[PBE+D3(BJ)] SbTaH8 (space group Pmmm): conventional cell volume = 90.05 Å³, number of atoms in the cell = 10, volume per atom = 9.005 Å³
[DFT (r2SCAN)] MnCr3Te4 (space group P-42m): conventional cell volume (Z = 1) = 236.8 Å³
[r2SCAN+D3(BJ)] Sn3Se4Te2 (space group P3m1): conventional cell volume (Z = 1) = 251.8 Å³
[hybrid DFT (HSE06)] Cs3P11 (space group Pbcn): conventional cell volume (56 atoms) = 1924 Å³, volume per atom = 34.35 Å³
[DFT (r2SCAN)] Y2Ge2O7 (space group P-1): conventional cell volume (44 atoms) = 557.0 Å³
[r2SCAN+rVV10] Ta4AsSe (space group Pmma): conventional cell volume = 218.0 Å³, number of atoms in the cell = 12
[r2SCAN+rVV10] GeSe (space group P3m1): conventional cell volume = 52.81 Å³, number of formula units Z = 1, volume per atom = 26.41 Å³
[rVV10] Au2AgInSb (space group P3m1): conventional cell volume (Z = 1) = 120.5 Å³